CuCoZrS$_4$ (#74); r2SCAN with spin–orbit coupling (remark: The undoped crystal's own electrons and holes change the coefficient by 10 μV/K or more up to 10¹⁸ per cm³ at 300 K, up to 10²⁰ at 600 K and up to 10²⁰ at 900 K, and the second set's often at heavier doping and lower temperature too. Those values, of which some even have their sign reversed, hang on the gap, and on giving electrons and holes the same relaxation time. r2SCAN usually makes a gap too narrow); undoped conductivity over relaxation time (300 K): 0.012 ×10¹⁸ per Ω m s; undoped conductivity over relaxation time (600 K): 0.65 ×10¹⁸ per Ω m s; undoped conductivity over relaxation time (900 K): 3.1 ×10¹⁸ per Ω m s
tungsten diselenide (#187); HSE06 with spin–orbit coupling; undoped conductivity over relaxation time (a, 900 K): 0.0019 ×10¹⁸ per Ω m s
chalcopyrite magnesium germanium arsenide; r2SCAN with spin–orbit coupling; undoped conductivity over relaxation time (600 K): 2.8e-05 ×10¹⁸ per Ω m s; undoped conductivity over relaxation time (900 K): 0.0029 ×10¹⁸ per Ω m s
AgCd$_2$GaTe$_4$ (#121); HSE06 with spin–orbit coupling; undoped conductivity over relaxation time (600 K): 3e-05 ×10¹⁸ per Ω m s; undoped conductivity over relaxation time (900 K): 0.0026 ×10¹⁸ per Ω m s